First-principles data

Q: What does r2SCAN give for Ba₃Ge₂B₆O₁₆ (P1̄)?
A: The density is 4.54 g/cm³, the energy above competing phases is -14 meV/atom and the cohesive energy is 6.26 eV/atom.

Q: What does r2SCAN give for the YIr₃B₂(0001) surface (P6/mmm) (outermost layer YB₂, subsurface 3 Ir)?
A: The work function is 2.80 eV.

Task: estimate the r2SCAN result for BaSrCuGe₂Si (Fmmm).
Answer: states at the Fermi level per eV per atom of its element (Ba 5d) 0.17, states at the Fermi level per eV per atom of its element (Sr 4d) 0.20, states at the Fermi level per eV per atom of its element (Cu 3d) 0.044, states at the Fermi level per eV per atom of its element (Ge 4s) 0.004, states at the Fermi level per eV per atom of its element (Ge 4p) 0.17 and states at the Fermi level per eV per atom of its element (Si 3p) 0.14

Q: What does r2SCAN give for Ta₅GaSn₂ (I4/mcm)?
A: The electrons per atom (filled shells, Ta 5d) is 4.1, the band centre from the Fermi level (filled shells, Ta 5d) is -2.26 eV, the electrons per atom (filled shells, Ga 4s) is 1.0, the band centre from the Fermi level (filled shells, Ga 4s) is -7.62 eV, the electrons per atom (filled shells, Ga 4p) is 2.5 and the band centre from the Fermi level (filled shells, Ga 4p) is -3.66 eV.

Task: estimate the r2SCAN with HSE06 band edges result for a F_O center in CaP₄O₁₁ (Cmce) (site 8f at 0 0.13 0.4).
Answer: zero phonon line (hole capture at charge -1) 3.84 eV, relaxation energy (hole capture at charge -1) 2.13 eV, mean phonon energy (hole capture at charge -1) 57 meV, lower bound on the Huang Rhys factor (hole capture at charge -1) 37.3, classical barrier to nonradiative capture (hole capture at charge -1) 0.34 eV and emission peak if radiative (hole capture at charge -1) 1.71 eV

Task: estimate the r2SCAN result for Zr4GaC2 (Cmcm).
Answer: interband ε2 (0.5 eV) 36, interband ε2 (0.75 eV) 33, interband ε2 (1 eV) 23, interband ε2 (1.25 eV) 17, interband ε2 (1.5 eV) 14 and interband ε2 (2 eV) 13

Task: estimate the r2SCAN result for MgRh₂Ir (Imm2).
Answer: states at the Fermi level per eV per atom of its element (Rh 4d) 0.72 and states at the Fermi level per eV per atom of its element (Ir 5d) 0.54

Task: estimate the the study of doping limits (r2SCAN, against HSE06's band edges) result for barium triselenide (P4̄2₁m).
Answer: n-type doping limit below the conduction-band bottom 0.39 eV and p-type doping limit above the valence-band top -0.31 eV

Task: estimate the r2SCAN+rVV10 result for B₁₃C₂(0001) deposited on Ru(0001), fit 2.
Answer: work of separation 5.52 J/m², shortest distance across 2.12 Å and contact potential -0.348 eV

Task: estimate the HSE06 result for HgAlF₅ (Immm).
Answer: calculated band gap 4.91 eV

Q: What does r2SCAN+SOC give for holes in CaWON₂ (P1) (remark: The undoped crystal's own electrons and holes change the coefficient by 10 μV/K or more up to 10¹⁸ per cm³ at 900 K, and the second set's often at heavier doping and lower temperature too. Those values hang on the gap, and on giving electrons and holes the same relaxation time. r2SCAN usually makes a gap too narrow. HSE06 gives these bands a gap of 1.62 eV)?
A: The Seebeck coefficient at 900 K (doping 1e+18 per cm³) is 504 μV/K, the Seebeck coefficient at 900 K (doping 1e+19 per cm³) is 507 μV/K, the Seebeck coefficient at 900 K (doping 1e+20 per cm³) is 312 μV/K and the Seebeck coefficient at 900 K (doping 1e+21 per cm³) is 122 μV/K.

Q: What does r2SCAN give for Fe3Co (P21/m)?
A: The states at the Fermi level is 0.42 per eV per atom.

Task: estimate the PBEsol result for SrB₂PtO₆ (R3̄) (at 2 GPa).
Answer: lowest optical phonon at the zone centre (negative if imaginary) 121.9 cm⁻¹, mean electronic relative permittivity 4.476, long-wavelength refractive index (mean over directions) 2.116 and birefringence (extraordinary less ordinary index) -0.407

Task: estimate the HSE06 result for Na₂Cu₂US₄ (C2/m).
Answer: calculated band gap 2.05 eV

Task: estimate the r2SCAN result for RuCuZn6 (Cmmm).
Answer: mean interband ε2 from 800 to 2500 nm 38

Q: What does r2SCAN give for Co₄InSn₆ (I4̄2m)?
A: The nearest neighbours (Co–Sn) is 2.51 Å and the nearest neighbours (In–Sn) is 3.12 Å.

Task: estimate the r2SCAN result for La₂Ru₂Zn₃ (C2/m).
Answer: plasma energy 2.8 eV, root mean square Fermi speed 0.33 ×10⁶ m/s, states of both spins at Fermi level 0.57 per eV per atom, electron phonon coupling lambda 0.71, transport electron phonon coupling 0.65 and phonon energy below which half of the transport coupling lies 9.1 meV

Task: estimate the r2SCAN result for LaIr₅ (Imma).
Answer: density 17.10 g/cm³, energy above competing phases 0 meV/atom, cohesive energy 6.96 eV/atom and states at Fermi level 0.85 per eV per atom

Task: estimate the r2SCAN+rVV10 with HSE06 band edges result for a V_H center in C₄H₂Cl₂N₄O₂ (C2/c) (site 8f at 0.1 0.07 0.01).
Answer: unpaired electrons (charge +1) 0.00, unpaired electrons (charge 0) 1 and unpaired electrons (charge -1) 0.00

Task: estimate the HSE06 result for ordered Hg₀.₅Zn₀.₅Se₀.₅Te₀.₅ (P3m1).
Answer: calculated smallest direct gap 0.201 eV

Q: What does r2SCAN give for platinum diarsenide (Pa3̄) (at 300 K)?
A: The cubic forces at classical thermal displacements percent of harmonic is 12, the four phonon percent of heat carrying phonons scattering is 2 and the tunnelling percent of conductivity is 0.00.

Task: estimate the HSE06 result for Sr₃ScTi₂O₉ (P3̄m1).
Answer: calculated band gap 0.00 eV

Q: What does r2SCAN-L give for Ag₂Cr₃NbS₈ (R3̄m) (spins parallel)?
A: The magnetic moment is 0.64 μB/atom.

Q: What does r2SCAN+U give for Cu₁₆FeIn₇O₃₂ (C2)?
A: The shear modulus is 69 GPa and the Young's modulus is 182 GPa.